When Y3ZnAlIn (space group No. 139) is calculated with SG4, the calculated electronic band gap is 0.00 eV.

We ran r²SCAN on ZnGa2SiAs4 (space group No. 82) and found that its average volume per atom is 22.1 Å3/atom.

We ran r2SCAN+rVV10 on FrICl6 (space group No. 166) and found that its E above hull is 13 meV atom⁻¹, its density is 3.67 g/cc and its formation energy per atom including spin-orbit coupling is -0.841 eV atom⁻¹.

When La4CoSn (space group C2/m) is calculated with r²SCAN, the magnetic moment per atom is 0.05 μB/atom.

When the point defect Va_{Hf}× (next to 6 C) in ordered Hf1.5Zr1.5C2N (space group No. 164) (simulation box of 36 atoms) is calculated with GGA-PBEsol, the density of states within about 0.4 eV of the Fermi energy is 0.232 states/eV per atom.

We ran r²SCAN on ZrTi2Co2 (space group No. 36) and found that its density of states at the Fermi energy is 0.86 per eV per atom.

When orthorhombic Sr2Ge(100) grown on tetragonal Zr3GeO8(001) is calculated with r2SCAN+rVV10 with HSE06 band edges, the VBO (Sr2Ge − Zr3GeO8) is 4.98 eV and the CBO (Sr2Ge − Zr3GeO8) is 0.0457 eV.

We ran r2SCAN+U+rVV10 on K3MgMn2Cl9 (space group P-3m1) and found that its E above hull is 29 meV atom⁻¹ and its density is 2.56 g/cc.